Formula & Symmetry & Case & Method & Remark & Result \\
\hline
Fe7Ga & I4/mmm & - & r²SCAN+DMFT at 600 K with a fixed double counting & - & relative DMFT spectral weight of the magnetic ions at the poorer gap edge (taken as 0 for no gap or a gap set by a wide band) 0.00 % \\
BaMgPd2Zn2 & P-3m1 & - & r2SCAN & - & reflectance at a wavelength of 450 nm 52 %; reflectance at a wavelength of 550 nm 68 %; reflectance at a wavelength of 633 nm 74 %; reflectance at a wavelength of 650 nm 74 % \\
CuC10N2H6Br6 & P-1 & - & r²SCAN+rVV10 & - & density-of-states mass of conduction electrons 7.1 m₀; effective density of states in the conduction band at 300 K 4.7e+20 cm⁻³; E(next same-spin CB) − E(lowest CB) 1.49 eV; E_CBM(opposite spin) − E_CBM 1.52 eV; mh* 25 m₀; DOS effective mass m*_DOS (holes) 9.7 m₀ \\
Co6OF11 & Cm & - & r²SCAN+U & - & mean Bader atomic volume of cobalt 9.0 Å³; mean Bader atomic volume of oxygen 13.3 Å³; mean Bader atomic volume of fluorine 12.7 Å³ \\
ordered GaAs0.4Sb0.6 & I-4m2 & +0.8% uniaxial strain along [110] & r2SCAN & - & volume per atom 26.4 Å3/atom \\
YRe4B4 & P42/nmc & - & r2SCAN & - & Re(ε) at 633 nm 1.1; ε2 at 633 nm 23 \\
amorphous Hf0.44Ta0.29Al0.22Sc0.05O2.01 & - & - & r²SCAN+rVV10 & a learned potential made the glass; this method failed its lab check; its conductivities tend to be low & Allen–Feldman thermal conductivity κAF at 300 K 0.792 W m-1 K-1; thermal diffusivity at 300 K 0.320 mm²/s \\
La2Mo2C3 & C2/m & - & r2SCAN & - & interband part of Im ε(ω) at a photon energy of 3 eV 12; interband part of Im ε(ω) at a photon energy of 5 eV 10 \\
LiLaYC3O9F & P3m1 & - & PBEsol & doubtful & directional harmonic mean hole mass ⟨1/mh*⟩⁻¹ 1.791 m₀ \\
wurtzite-derived CdGeN2 & - & - & r²SCAN shifted to the HSE06 gap & - & calculated excess of the optical onset over the energy gap 0.08 eV; absorption threshold for vertical transitions at α = 10 μm⁻¹ 3.40 eV; absorption coefficient at 589 nm from direct transitions 0.00 per μm; photovoltaic efficiency limit of a 0.5 μm film from direct optical transitions 15.4 % \\
Cr4Al & I4/m & (001)-oriented surface & r2SCAN & - & specific surface energy 2.32 J m-2 \\
AlPSe2S2 & P1 & - & r²SCAN + spin-orbit coupling & - & r2SCAN gap with SOC 1.96 eV \\
SrCd2Cl6 & P-31m & - & r²SCAN+rVV10 & - & me* 0.43 m₀ \\
antiperovskite Yb3SnO & - & - & HSE06 & - & calculated Eg 0.00 eV \\
MgZr2Rh & P4mm & - & PET-MAD-S 1.6 (machine-learned potential) & - & softest optical mode frequency at q = 0 (negative if unstable) 124.2 cm⁻¹ \\
MgIrNbO6 & P42nm & - & r2SCAN & - & energy above the convex hull 86 meV per atom; E_coh 5.68 eV per atom; volumetric mass density 6.74 g/cm³; ΔEf with SOC -2.102 eV per atom; cohesive energy per atom with spin-orbit coupling (SOC) 5.60 eV per atom \\
Ba4AsPI2 & P2/m & - & r²SCAN+rVV10 & - & effective electron mass at 11° to the ab-plane normal 0.47 m₀; electron mass transverse to that direction 0.46 m₀ \\
BaSc8As4Se6 & P2/m & - & PBEsol & - & volumetric mass density 4.89 g/cm³; signed distance to the hull of all other phases (positive above) 30 meV per atom; electronic density of states at the Fermi level N(EF) 0.26 per eV per atom \\
Sc2Te3 & Fddd & N(Te), site 16e at 0.38 0.12 0.12, in the growth that favours it most & r²SCAN+rVV10 with HSE06 band edges & - & ΔHf (EF = E_VBM + Eg/2) 1.48 eV \\
Co2PuCl8 & P-1 & - & r²SCAN+U+rVV10 & - & modulus of the Co atomic spin moment with SO coupling 2.67 Bohr magnetons; modulus of the Pu atomic spin moment with SO coupling 3.71 Bohr magnetons; total spin moment (SOC included) 3.85 μB per formula unit \\
Hg(NO3)I & Pnma & hole carriers & r²SCAN + spin-orbit coupling & The holes are so heavy that they may hop rather than move in bands, which the calculation assumes & Seebeck coefficient S at T = 900 K and doping concentration 1e+18 cm⁻³ 828 μV/K; Seebeck coefficient S at T = 900 K and doping concentration 1e+19 cm⁻³ 630 μV/K; Seebeck coefficient S at T = 900 K and doping concentration 1e+20 cm⁻³ 432 μV/K; Seebeck coefficient S at T = 900 K and doping concentration 1e+21 cm⁻³ 232 μV/K \\
Zr3NiRh2Al3 & P-62m & - & r2SCAN & - & ratio of absorption cross-section to particle volume for a small sphere suspended in water at wavelengths of 400 to 700 nm 13 μm²/μm³; ratio of absorption cross-section to particle volume for a small sphere suspended in water at wavelengths of 700 to 1350 nm 4.0 μm²/μm³ \\
CoAl2 & I4/mmm & on the lattice of RuAl2 & HSE06 & - & magnetic moment 0.33 μB/atom \\
CoSnF6·6H2O & P-1 & - & r²SCAN+U+rVV10 & - & hole effective mass at 8 degrees from the crystallographic a direction 27 m₀ \\
Y4Rh3 & I-43d & (100)-oriented surface & r2SCAN & perhaps lowered by a distortion & specific surface energy 1.22 J m-2 \\
Cd2As3I & C2/c & n-type carriers & r²SCAN + spin-orbit coupling & - & Seebeck coefficient S at T = 900 K and doping concentration 1e+18 cm⁻³ -571 μV/K; Seebeck coefficient S at T = 900 K and doping concentration 1e+19 cm⁻³ -380 μV/K; Seebeck coefficient S at T = 900 K and doping concentration 1e+20 cm⁻³ -200 μV/K; Seebeck coefficient S at T = 900 K and doping concentration 1e+21 cm⁻³ -72 μV/K \\
V2O5 (001) [P21/m] covered by MoTe2 (001) [P21/m] & - & - & r²SCAN+rVV10 & - & shortest distance across the interface 3.09 Å; interface dipole (ID) -2.53 eV \\
PoO2 & Pbca & - & Meep, on r²SCAN with the gap of HSE06 & - & zone efficiency of a planar lens at 532 nm 62 % \\
ScTi5N6 & C2/m & - & r2SCAN & metallic, and in good metals electrons carry most of the heat & electronic thermal conductivity from the Wiedemann–Franz law at 300 K 30 W m-1 K-1; bulk modulus divided by modulus of rigidity 1.44; compressional wave velocity 10.2 km s⁻¹; transverse elastic wave velocity vt 6.11 km s⁻¹; Debye sound velocity vD 6.76 km s⁻¹; Debye temperature 942 K; minimum lattice thermal conductivity κ_min 2.7 W m-1 K-1 \\
SnPtO4 & C2/m & - & rVV10 & - & calculated Eg 1.79 eV \\
NbCrN & P4/nmm & +2% uniaxial strain along [001] & r2SCAN & - & average Poisson strain -0.321 % \\
YLuNi4Sb2 & P-3m1 & 2 + 2 superlattice & r2SCAN & - & volumetric mass density 9.020 g/cm³; average distance from each atom to its closest neighbor 2.636 Å; unit cell dimension a 4.258 Å; c-axis length 17.40 Å; average bond length from Y to its 14 closest atoms 3.069 Å; average bond length from Lu to its 14 closest atoms 3.017 Å \\